DFT results

BaPdAlSi2 in No. 119 by DFT-r2SCAN (remark: metallic, and in good metals electrons carry most of the heat) => electronic thermal conductivity LσT at 300 K (Wiedemann–Franz) 21 W/(m·K), ratio of bulk to shear moduli (K/G) 1.72, longitudinal sound velocity v$_{L}$ 5.19 km s⁻¹, shear sound velocity 2.97 km s⁻¹, average acoustic velocity 3.30 km s⁻¹, Debye temperature 360 K, theoretical minimum κ$_{L}$ 0.84 W/(m·K)
Sc$_{2}$InS in R-3m by DFT-r2SCAN (remark: metallic, and in good metals electrons carry most of the heat) => electronic thermal conductivity LσT at 300 K (Wiedemann–Franz) 25 W/(m·K), ratio of bulk to shear moduli (K/G) 1.77, longitudinal sound velocity v$_{L}$ 5.51 km s⁻¹, shear sound velocity 3.13 km s⁻¹, average acoustic velocity 3.48 km s⁻¹, Debye temperature 376 K, theoretical minimum κ$_{L}$ 0.86 W/(m·K)
ThPd$_{2}$Ge$_{2}$ in I4/mmm by DFT-r2SCAN (remark: metallic, and in good metals electrons carry most of the heat) => electronic thermal conductivity LσT at 300 K (Wiedemann–Franz) 33 W/(m·K), ratio of bulk to shear moduli (K/G) 2.86, longitudinal sound velocity v$_{L}$ 4.44 km s⁻¹, shear sound velocity 2.17 km s⁻¹, average acoustic velocity 2.44 km s⁻¹, Debye temperature 272 K, theoretical minimum κ$_{L}$ 0.69 W/(m·K)